Calculations on the yttrium scandium sulfide Y2ScS3 (space group #194) (start: r²SCAN) with G₀W₀@r2SCAN yield an inelastic lifetime τ of 2 eV electrons in the G0W0 approximation of 3.3 fs, a mean free path for inelastic scattering of 2 eV electrons at the G0W0 level of 1.0 nm, a G0W0 quasiparticle lifetime of holes 2 eV below the Fermi level of 2.6 fs, a G0W0 hole inelastic mean free path at 2 eV of 0.9 nm and a mean free path for inelastic scattering of 5 eV electrons at the G0W0 level of 0.3 nm.
Calculations on the Hf-Ti compound HfTi3 (space group #194) with G₀W₀@r2SCAN yield an inelastic lifetime τ of 2 eV electrons in the G0W0 approximation of 2.49 fs, a mean free path for inelastic scattering of 2 eV electrons at the G0W0 level of 0.6 nm, a mean free path for inelastic scattering of 5 eV electrons at the G0W0 level of 0.3 nm, a G0W0 quasiparticle lifetime of holes 2 eV below the Fermi level of 3.1 fs and a G0W0 hole inelastic mean free path at 2 eV of 0.8 nm.
Calculations on L12 Cu3Au with G₀W₀@r2SCAN yield an inelastic lifetime τ of 2 eV electrons in the G0W0 approximation of 14.0 fs, a mean free path for inelastic scattering of 2 eV electrons at the G0W0 level of 19.8 nm, a mean free path for inelastic scattering of 5 eV electrons at the G0W0 level of 3.36 nm, a G0W0 quasiparticle lifetime of holes 2 eV below the Fermi level of 20.7 fs and a G0W0 hole inelastic mean free path at 2 eV of 4.0 nm.
Calculations on the lithium scandium arsenide Li3ScAs2 (space group #164) with G₀W₀@r2SCAN yield an inelastic lifetime τ of 2 eV electrons in the G0W0 approximation of 20.4 fs, a mean free path for inelastic scattering of 2 eV electrons at the G0W0 level of 3.9 nm and a mean free path for inelastic scattering of 5 eV electrons at the G0W0 level of 1.5 nm.
With G₀W₀@r2SCAN, we obtain for the hafnium technetium boride Hf2TcB2 (space group #127) (start: r²SCAN) an inelastic lifetime τ of 2 eV electrons in the G0W0 approximation of 17.0 fs, a mean free path for inelastic scattering of 2 eV electrons at the G0W0 level of 5.1 nm, a G0W0 quasiparticle lifetime of holes 2 eV below the Fermi level of 7.2 fs, a G0W0 hole inelastic mean free path at 2 eV of 1.7 nm and a mean free path for inelastic scattering of 5 eV electrons at the G0W0 level of 1.4 nm.
With G₀W₀@r2SCAN, we obtain for the Mo-Cu-Ga compound MoCu3Ga3 (space group #166) (start: r²SCAN) an inelastic lifetime τ of 2 eV electrons in the G0W0 approximation of 9.6 fs, a mean free path for inelastic scattering of 2 eV electrons at the G0W0 level of 5.2 nm, a G0W0 quasiparticle lifetime of holes 2 eV below the Fermi level of 6.0 fs, a G0W0 hole inelastic mean free path at 2 eV of 0.7 nm and a mean free path for inelastic scattering of 5 eV electrons at the G0W0 level of 2.1 nm.